Simulation summary

HSE06 hybrid DFT predicts that a vacancy of O next to a vacancy of O in ZrSiO4 (space group I41/amd) has a total spin moment for q = +4 of 0 Bohr magnetons, a total spin moment for q = +1 of 1 Bohr magnetons, a total spin moment for q = 0 of 0 Bohr magnetons, a total spin moment for q = -2 of 0 Bohr magnetons and a total spin moment for q = -3 of 1 Bohr magnetons.
HSE06 hybrid DFT predicts that Mg on Ga's site next to Zn on Ga's site in zinc-blende GaAs (space group F-43m) (remark: Mg_Ga–Zn_Ga(-1) may not be converged) has a total spin moment for q = -1 of 1 Bohr magnetons.
HSE06 hybrid DFT predicts that a nearest-neighbor Mg_Ga–V_O pair in beta-Ga₂O₃ has a total spin moment for q = +1 of 0 Bohr magnetons and a total spin moment for q = -1 of 0 Bohr magnetons.
HSE06 hybrid DFT predicts that Ca on Hf's site next to Zr on Hf's site in monoclinic HfO2 (space group P21/c) (remark: the host may rearrange around Ca_Hf–Zr_Hf(0)) has a total spin moment for q = 0 of 0 Bohr magnetons.
HSE06 hybrid DFT predicts that a nearest-neighbor Si_Zn–V_O pair in wurtzite ZnO (space group P6₃mc, No. 186) has a total spin moment for q = +2 of 0 Bohr magnetons.
HSE06 hybrid DFT predicts that Mg on Al's site next to Sr on La's site in rhombohedral LaAlO3 (space group R-3c) (remark: a level of Mg_Al–Sr_La may be missing) has a total spin moment for q = 0 of 0 Bohr magnetons and a total spin moment for q = -2 of 0 Bohr magnetons.
HSE06 hybrid DFT gives a nearest-neighbor C_Al–Ca_Al pair in alpha-Al₂O₃ (space group R-3c, No. 167) (remark: the host may rearrange around C_Al–Ca_Al(+2)) a total spin moment for q = +2 of 2 Bohr magnetons.
HSE06 hybrid DFT gives a nearest-neighbor Si_In–Hᵢ pair in zinc blende InP (space group F-43m, No. 216) a total spin moment for q = +2 of 0 Bohr magnetons and a total spin moment for q = 0 of 0 Bohr magnetons.
HSE06 hybrid DFT predicts that a nearest-neighbor Ti_Hf–Y_Hf pair in ordered Hf₀.₅Zr₀.₅O₂ (space group Pc, No. 7) (alloy in an ordered configuration) (remark: the host may rearrange around Ti_Hf–Y_Hf(+1)) has a total spin moment for q = +1 of 2 Bohr magnetons.
HSE06 hybrid DFT gives a nearest-neighbor Mg_Si–Ti_Si pair in 4H-SiC a total spin moment for q = -1 of 1 Bohr magnetons and a total spin moment for q = -2 of 0 Bohr magnetons.
HSE06 hybrid DFT predicts that C on N's site next to Ti on Al's site in wurtzite AlN (space group P63mc) (remark: C_N–Ti_Al(+4) may not be converged) has a total spin moment for q = +4 of 0 Bohr magnetons.
HSE06 hybrid DFT gives a nearest-neighbor C_Ga–Si_Ga pair in wurtzite GaN (space group P6₃mc, No. 186) a total spin moment for q = +2 of 0 Bohr magnetons and a total spin moment for q = +1 of 1 Bohr magnetons.
HSE06 hybrid DFT predicts that Zn on Sn's site next to Zn on Sn's site in rutile SnO2 (space group P42/mnm) (remark: the host may rearrange around Zn_Sn–Zn_Sn(-2)) has a total spin moment for q = -2 of 0 Bohr magnetons.
HSE06 hybrid DFT predicts that a nearest-neighbor S_N–S_N pair in BN (space group F-43m, No. 216) has a total spin moment for q = +2 of 0 Bohr magnetons and a total spin moment for q = 0 of 0 Bohr magnetons.